r2SCAN shifted to the HSE06 gap run on rubidium permanganate [Pnma, No. 62] finished: E_onset (direct absorption, α = 1/μm) = 3.41 eV, calculated absorption onset relative to the band gap = 0.06 eV, E_onset (direct absorption, α = 10/μm) = 3.45 eV, direct-transition absorption coefficient α(589 nm) = 0.00 per μm, maximum theoretical PV efficiency for a 0.5-micrometer-thick absorber (direct absorption only) = 1.7 %
r2SCAN meta-GGA run on Y3MgRh8 [R3m, No. 160] finished: Mg-site V_zz = -0.11 ×10²¹ V/m², Mg quadrupolar asymmetry parameter η_Q = 0.00, magnitude of the Mg quadrupole coupling constant = 0.533 MHz, highest-frequency Mg NQR line = 0.160 MHz
r2SCAN meta-GGA run on tantalum monoxide [Pm-3m, No. 221] finished: intrinsic resistivity at 300 K = 20 μΩ·cm
r2SCAN+U run on Fe2PdO5 [C2/c, No. 15] finished: second-order elastic constant C46 = 0.0 GPa
HSE06 hybrid DFT run on Ga2Si2O7 [P21/c, No. 14] finished: calculated electronic band gap = 5.8 eV
mTASK run on Li4CuCl5 [R3m, No. 160] finished: calculated width of the largest electronic gap close to E_F = 3.450 eV, calculated ε(lowest unoccupied) − ε(highest occupied) = 3.450 eV
PET-OMat-S (machine-learned potential) run on Fe7Pt3PdNi3 [P4mm] (remark: without LO-TO splitting) finished: highest-frequency Γ mode without LO–TO splitting = 278 cm-1
r2SCAN meta-GGA run on Zr3NbFe8 [R3m, No. 160] finished: density of states at the Fermi level = 0.68 per eV per atom
r2SCAN meta-GGA run on chromium tetraboride [Pnnm, No. 58] finished: average interband ε_2 from 800 to 2500 nm = 19.9, ⟨σ_abs⟩/V over the 700–1350 nm band for a small sphere in H₂O = 4.0 μm² per μm³, ⟨σ_abs⟩/V over the 400–700 nm band for a small sphere in H₂O = 8.6 μm² per μm³
r2SCAN+rVV10 run on Tm3Sb [P42/n, No. 86] finished: avg. Bader vol. (Tm) = 24.3 Å3, avg. Bader vol. (Sb) = 38.1 Å3
r2SCAN+rVV10 run on PtSe2F [P-1, No. 2] finished: conduction-band effective mass at 16° from [110] = 0.19 m0, conduction-band effective mass at 18° from [1−10] = 0.85 m0, electron effective mass m_e* at 13° from the (001) normal = 1.2 m0
HSE06 on a learned potential's paths run on CaNi2Fe(PO4)3 [Imma, No. 74], calcium diffusing interstitially, ion charge: 2, path: the easiest finished: migration barrier = 0.26 eV
PBEsol+DMFT run on CrCl3 [Pm-3m] (remark: not the ground state) finished: max. long-lived d moment (PM state) = 3.002 Bohr magnetons, max. instantaneous d moment = 3.158 Bohr magnetons
dielectric-dependent PBE0 run on a-Zr0.7Al0.3O1.59N0.18 gate dielectric on GaN (remark: a learned potential made the glass) finished: calculated insulator band gap = 5.11 eV
r2SCAN meta-GGA run on FrCu2F6 [I41/amd, No. 141] finished: Bader partial charge averaged over Fr sites = 0.96 e, Bader partial charge averaged over Cu sites = 1.63 e, Bader partial charge averaged over F sites = -0.70 e
HSE06 hybrid DFT run on Ba2CeSnO6 [Fm-3m, No. 225] finished: calculated E_g (direct) = 4.28 eV, calculated band-gap energy (incl. SOC) = 4.19 eV, calculated smallest same-k valence-to-conduction gap with SOC = 4.19 eV